* intermetallic CuRh in P4/mmm: LDA (remark: doubtful: it includes the strain energy of another functional's geometry) energy of mixing from Rh and Cu in the Fm-3m structure 170.9 meV/atom
* gamma-TiAl, biaxially strained by +3% in the (001) plane, cell otherwise fixed: PBEsol computed band gap 0.00 eV; vs expt.: unstrained TiAl (phase not stated): band gap 0 eV (metallic, no gap)
* NaPd$_{3}$Si$_{2}$ (sodium palladium silicide) in Imm2: r²SCAN density 6.75 g/cm³, cohesive energy 4.42 eV/atom, states at Fermi level 0.20 per eV per atom; vs expt.: density 6.68 g/cm³ (orthorhombic, directly measured, not X-ray density)
* intermetallic ScZr$_{2}$Sn in Cmcm: a learned potential, at 300 K with vibrations, on a structure that the potential relaxed and DFT didn't volume at 300 K with vibrations by a learned potential 22.13 Å³ per atom
* intermetallic ZrGa in R$\bar{3}$m: r²SCAN computed band gap 0.00 eV
* CsIrCl$_{6}$ (cesium iridium chloride) in R$\bar{3}$, element: Cs: a learned potential, harmonic, on a structure that the potential relaxed and DFT didn't lowest optical phonon at Γ (negative if imaginary) by a learned potential 55 cm⁻¹, highest phonon at Γ without the LO shift by a learned potential 369 cm⁻¹, lowest phonon among the waves that double the cell (negative if imaginary) by a learned potential 26 cm⁻¹, most imaginary phonon (negative, or 0 if there is none) by a learned potential 0 cm⁻¹, top of the phonon spectrum by a learned potential 369 cm⁻¹, mean phonon frequency by a learned potential 165 cm⁻¹
* BaGdTh2As4 in Imma: r2SCAN+rVV10 net magnetic moment 0.00 μB/atom
* Lu2Ni2I in P63/mmc: a learned potential, on slabs that it relaxed and DFT didn't mean surface energy of the equilibrium shape, from slabs that a learned potential relaxed and DFT didn't 0.76 J/m², share of the equilibrium shape on its main form of face, from slabs that a learned potential relaxed and DFT didn't 53 %, flatness of the equilibrium shape, from slabs that a learned potential relaxed and DFT didn't 2.52, elongation of the equilibrium shape, from slabs that a learned potential relaxed and DFT didn't 1, sphericity of the equilibrium shape, from slabs that a learned potential relaxed and DFT didn't 0.81
* cubic SrF2 in Fm-3m, -2.4% biaxial strain in the (001) plane: LDA (remark: without LO-TO splitting) highest zone-center phonon frequency 330 cm-1; vs expt.: unstrained SrF2 (fluorite, Fm-3m): highest zone-centre phonon 383 cm⁻¹ (300 K)
* GaAs, doped with 10^16.6 cm⁻³ Be, grown at 720 °C with anion share 0.4 and 10^−1 bar of hydrogen, annealed at 550 °C: VASP (PBEsol with hybrid band edges) (remark: in holes, at the solubility limit) log10 of the doping limit per cm³ 19.66
* ThRu3B2 in P6/mmm: r²SCAN density 11.41 g/cm³, energy above competing phases 18 meV/atom, cohesive energy 6.75 eV/atom, states at Fermi level 0.64 per eV per atom
* BaCaZr2O6 in Pmn21: r²SCAN density 5.43 g/cm³, cohesive energy 6.81 eV/atom
* Li$_{3}$PS$_{4}$ in P6$_{3}$mc: r²SCAN formation energy -1.05 eV/atom
* ordered Mg$_{0.5}$Cd$_{0.5}$Se in P3m1: PBEsol mean electron effective mass 0.12 m_e
* intermetallic RuCuAl$_{12}$ in Amm2: r²SCAN (remark: without LO-TO splitting) highest zone-center phonon frequency 437 cm-1
* Ti$_{5}$InC$_{4}$ (titanium indium carbide) in R$\bar{3}$m: r²SCAN formation energy -0.91 eV/atom
* CaBiS2F in P4/nmm, sheet, 2 layers: r2SCAN+D3(BJ)-ATM cleavage energy 0.51 J/m2
* Ra$_{3}$As$_{2}$S$_{8}$ in C2/c: r²SCAN formation energy -1.28 eV/atom
* ordered Ge$_{0.5}$Sn$_{2.5}$N$_{4}$ in F$\bar{4}$3m: HSE06@PBE computed band gap 1.46 eV
* intermetallic SrIr$_{2}$ in Fd$\bar{3}$m, +1.5% isotropic strain within the (001) plane: LDA density of states within about 0.2 eV of the Fermi level 1.076 states/eV per atom
* fcc La in Fm-3m: WC density of states within about 0.2 eV of the Fermi level 1.703 states/eV per atom, mean Fermi velocity 4.671 10⁵ m/s
* Li in Fm-3m: r²SCAN density of states within about 0.4 eV of the Fermi level 0.455 states/eV per atom, shear modulus (Hill average) 5.34 GPa, Young's modulus (Hill average) 14.10 GPa, elastic constant C11 15.39 GPa, elastic constant C12 11.97 GPa, elastic constant C44 10.89 GPa; vs expt.: Li (Im-3m): Young's modulus 12 GPa; Li (phase not stated): shear modulus 4.2 GPa (83 K, low reliability)
* 2H graphite (C), ultrathin sheet, 2 layers thick: rev-vdW-DF2 cleavage energy 0.38 J/m2
* C3H3S2Br in P21/m: r2SCAN+D4 formation energy 0.01 eV/atom
* Sr$_{2}$YSbO$_{6}$ in Fm$\bar{3}$m: r2SCAN+rVV10 formation energy -2.96 eV/atom
* B2 ZrRu in Pm$\bar{3}$m: r²SCAN electron-phonon coupling constant λ 0.158, electrons' mean free path at 300 K 35.26 nm
* CrB-type NbB in Cmcm, +1% uniaxial strain along [010]: PBEsol lowest optical phonon at the zone centre (negative if imaginary) 228.5 cm⁻¹, electron-phonon coupling constant λ 0.238, electrons' mean free path at 300 K 16.30 nm
* ZrMoGe (zirconium molybdenum germanide) in I4/mmm: r²SCAN volume 17.7 Å³/atom
* Cd(IO3)2 in P21: r²SCAN largest piezoelectric shear coefficient 59.4 pC/N, largest coupling of a shear thickness vibration 28.5 %
* lime (CaO): PBE Poisson's ratio (Hill average) 0.211, longitudinal speed of sound in a polycrystal 7.902 km/s, transverse speed of sound in a polycrystal 4.780 km/s, elastic Debye temperature 651.3 K; vs expt.: Poisson's ratio 0.23, longitudinal speed of sound 8.118 km/s (rock salt, 298 K, Hill average of single-crystal constants, ultrasonic pulse), transverse speed of sound 4.932 km/s (rock salt, 298 K, Hill average of single-crystal constants, ultrasonic pulse), Debye temperature 654 K (lime, from elastic constants)
* Zn2SSe in P3m1, +0.8% biaxial strain in the (0001) plane: PBEsol lattice constant a 3.906 Å, lattice constant c 6.339 Å, density 4.794 g/cm³, mean distance to the nearest neighbour 2.355 Å, shortest distance from Se to its first shell of neighbours 2.418 Å, longest distance from Se to its first shell of neighbours 2.446 Å
* γ-VH$_{2}$, -0.5% isotropic strain within the (001) plane: r²SCAN density of states within about 0.2 eV of the Fermi level 0.456 states/eV per atom, mean Fermi velocity 3.561 10⁵ m/s, Drude plasma energy (mean over directions) 5.168 eV, Drude plasma energy (in the basal plane) 5.130 eV, Drude plasma energy (along c) 5.242 eV, resistivity times mean free path, ρλ (mean over directions) 7.068 10⁻¹⁶ Ω m²